Task: estimate the PET-MAD-S 1.6 (machine-learned potential) result for NaMgP (space group R-3m).
Answer: cell volume (hexagonal axes) 386.7 Å³ and number of formula units Z 6

Q: What does r²SCAN give for ordered ScInTe1.75Se0.25 (space group R3m)?
A: The conventional cell volume (hexagonal axes, 48 atoms) is 1467 Å³.

Task: estimate the r2SCAN+rVV10 result for ScHf3N5 (space group Cmcm).
Answer: cell volume V 421.9 Å³ and number of atoms in the cell 36

Task: estimate the HSE06 result for BiAsO4 (space group I41/a).
Answer: unit cell volume (24 atoms) 303.0 Å³

Q: What does MACE-MPA-0 (machine-learned potential) give for ordered CdS0.25Se0.75 (space group R3m)?
A: The unit-cell volume (hexagonal axes, 24 atoms) is 701.7 Å³.

Task: estimate the SevenNet-0 (machine-learned potential) result for Nb2CrSe4 (space group C2/m).
Answer: unit-cell volume (14 atoms) 275.0 Å³

Q: What does r²SCAN give for ZnP (zinc phosphide) (space group P-1)?
A: The cell volume (4 atoms) is 72.89 Å³.

Task: estimate the PET-OMAD-S (machine-learned potential) result for CaGe (calcium germanide) (space group Cmcm).
Answer: unit cell volume 191.9 Å³, number of formula units Z 4 and volume per atom 23.98 Å³